- rock-salt NaF in Fm-3m: LDA unit cell volume 91.39 Å³, number of formula units Z 4, volume per atom 11.42 Å³
- MnAlSi in I4mm: r2SCAN cell volume V 71.22 Å³, number of atoms in the cell 6
- NbWS<sub>2</sub>Se<sub>2</sub> in Pm: GFN1-xTB (tight binding) conventional cell volume 209.6 Å³, number of atoms in the cell 12
- La<sub>2</sub>Rh<sub>6</sub>BC in Fm-3m: MACE-MPA-0 (machine-learned potential) volume of the conventional unit cell 618.8 Å³, number of atoms in the cell 40, volume per atom 15.47 Å³
- In<sub>3</sub>GaAlSb<sub>5</sub> in R3m: r2SCAN unit cell volume (hexagonal axes, 30 atoms) 982.4 Å³, volume per atom 32.75 Å³
- In<sub>4</sub>P<sub>3</sub>As in Cm: r²SCAN+D3(BJ) unit cell volume (16 atoms) 416.9 Å³
- Mg4GeBr4 in P-43m: LDA cell volume V (9 atoms) 253.1 Å³
- TaW2N3 in R32: MACE-MPA-0 (machine-learned potential) conventional cell volume (hexagonal axes) 182.8 Å³, number of formula units Z 3, volume per atom 10.15 Å³
- InSe in I4/mmm: PET-OMat-S (machine-learned potential) unit cell volume 205.2 Å³, number of formula units Z 4, volume per atom 25.66 Å³
- LiMnNiSn in F-43m: PBE conventional cell volume (Z = 4) 229.4 Å³, volume per atom 14.34 Å³
- Mo<sub>2</sub>RuCu in Cmmm: r2SCAN volume of the unit cell (8 atoms) 112.6 Å³
- full-Heusler Co<sub>2</sub>TiSn: PBEsol unit-cell volume 216.6 Å³, number of formula units Z 4
- CdSnS<sub>2</sub> in Pnma: r2SCAN cell volume (Z = 4) 408.8 Å³
- rhombohedral GeSb<sub>2</sub>Te<sub>4</sub>: r²SCAN+rVV10 unit-cell volume (hexagonal axes) 650.2 Å³, number of atoms in the cell 21, volume per atom 30.96 Å³
- Ca<sub>5</sub>Ag<sub>2</sub>Sb in I4/mcm: r²SCAN+rVV10 cell volume 937.0 Å³, number of formula units Z 4
- Rb2TaNbO6 in Pmm2: r2SCAN conventional cell volume 162.2 Å³, number of formula units Z 1, volume per atom 16.22 Å³
- In<sub>5</sub>P<sub>2</sub>Bi<sub>2</sub>Sb in C2: PET-OMAD-S (machine-learned potential) unit cell volume 631.1 Å³, number of formula units Z 2
- Zn<sub>2</sub>CdHgTeSe<sub>3</sub> in Cm: SevenNet-0+D3(BJ) (machine-learned potential) unit cell volume 434.4 Å³, number of formula units Z 2
- HgFe<sub>16</sub>Ge<sub>7</sub>O<sub>32</sub> in Cm: r²SCAN+U unit cell volume (Z = 2) 1223 Å³
- C<sub>8</sub>H<sub>12</sub>N<sub>2</sub>NiO<sub>4</sub>S in Pmc2<sub>1</sub>: r²SCAN+rVV10 cell volume 485.5 Å³, number of formula units Z 2, volume per atom 8.670 Å³
- Ni3TiO5 in P3: r²SCAN+U volume of the unit cell (Z = 3) 263.5 Å³
- K2Mg2SbP in P4mm: r²SCAN+rVV10 unit cell volume 167.7 Å³, number of atoms in the cell 6
- RbNb<sub>4</sub>O<sub>5</sub>F in P4/mmm: PBEsol unit cell volume 145.0 Å³, number of atoms in the cell 11, volume per atom 13.18 Å³
- ScMn<sub>3</sub>FeIr<sub>5</sub> in I4<sub>1</sub>md: PBE cell volume (40 atoms) 564.4 Å³
- rock-salt CdTe: SCAN unit cell volume 220.5 Å³, number of atoms in the cell 8, volume per atom 27.56 Å³
- GdNiMg4Ge2 in R-3m: PBEsol conventional cell volume (hexagonal axes, Z = 3) 511.7 Å³, volume per atom 21.32 Å³
- PdAg<sub>3</sub>N in Pm-3m: r2SCAN cell volume (5 atoms) 76.69 Å³
- CaSc<sub>2</sub>O<sub>4</sub> in Pnma: r2SCAN volume of the unit cell (28 atoms) 328.7 Å³
- La<sub>3</sub>ScO<sub>6</sub> in P3m1: SevenNet-0 (machine-learned potential) volume of the unit cell (Z = 1) 153.1 Å³
- BaB2O4 in R3c: HSE06 volume of the conventional unit cell (hexagonal axes) 1765 Å³, number of atoms in the cell 126
- BaMg<sub>2</sub>Se<sub>3</sub> in Immm: r²SCAN+rVV10 cell volume V 313.2 Å³, number of formula units Z 2, volume per atom 26.10 Å³
- Pd4GeTi in P-6m2: PBEsol unit cell volume 88.60 Å³, number of formula units Z 1